r2SCAN meta-GGA gives Y$_{2}$Ga$_{9}$Sn (P4/mmm, tetragonal) a ħω_p of 5.81 eV, a Fermi-surface rms average of v$_{F}$ of 7.61 ×10⁵ m/s, a ρλ of 12.0 ×10⁻¹⁶ Ω m², a lowest free-carrier plasma energy of 5.66 eV, an ω$_{p}$,max of 5.89 eV and a resistivity–mean free path product along the best axis of 11.9 ×10⁻¹⁶ Ω m².
r2SCAN meta-GGA predicts that MoCr (Imma, orthorhombic) has a ħω_p of 4.81 eV, a Fermi-surface rms average of v$_{F}$ of 6.25 ×10⁵ m/s, a ρλ of 13.8 ×10⁻¹⁶ Ω m², a lowest free-carrier plasma energy of 4.15 eV, an ω$_{p}$,max of 5.12 eV and a resistivity–mean free path product along the best axis of 12.1 ×10⁻¹⁶ Ω m².
r2SCAN meta-GGA gives ZrMoN$_{2}$ (Pnma, orthorhombic) a ħω_p of 2.79 eV, a Fermi-surface rms average of v$_{F}$ of 3.34 ×10⁵ m/s, a ρλ of 23.6 ×10⁻¹⁶ Ω m², a lowest free-carrier plasma energy of 2.51 eV, an ω$_{p}$,max of 3.18 eV and a resistivity–mean free path product along the best axis of 19.9 ×10⁻¹⁶ Ω m².
r2SCAN meta-GGA predicts that Sc$_{2}$In (P6$_{3}$/mmc, hexagonal) has a ħω_p of 2.46 eV, a Fermi-surface rms average of v$_{F}$ of 2.46 ×10⁵ m/s, a ρλ of 21.9 ×10⁻¹⁶ Ω m², a lowest free-carrier plasma energy of 2.23 eV, an ω$_{p}$,max of 2.85 eV and a resistivity–mean free path product along the best axis of 16.2 ×10⁻¹⁶ Ω m².
r2SCAN meta-GGA predicts that LiCe$_{3}$Pa$_{3}$S$_{8}$ (R$\bar{3}$m, rhombohedral) has a ħω_p of 2.81 eV, a Fermi-surface rms average of v$_{F}$ of 4.63 ×10⁵ m/s, a lowest free-carrier plasma energy of 2.79 eV and an ω$_{p}$,max of 2.86 eV.
r2SCAN meta-GGA predicts that Hf3As (C2/c) has a ħω_p of 1.69 eV, a Fermi-surface rms average of v$_{F}$ of 2.10 ×10⁵ m/s, a ρλ of 39.4 ×10⁻¹⁶ Ω m², a lowest free-carrier plasma energy of 1.16 eV, an ω$_{p}$,max of 2.15 eV and a resistivity–mean free path product along the best axis of 25.7 ×10⁻¹⁶ Ω m².
r2SCAN+rVV10 gives Sr$_{8}$Pd$_{2}$N (C2/m, monoclinic) a ħω_p of 2.21 eV, a Fermi-surface rms average of v$_{F}$ of 3.45 ×10⁵ m/s, a ρλ of 38.9 ×10⁻¹⁶ Ω m², a lowest free-carrier plasma energy of 1.91 eV, an ω$_{p}$,max of 2.43 eV and a resistivity–mean free path product along the best axis of 30.9 ×10⁻¹⁶ Ω m².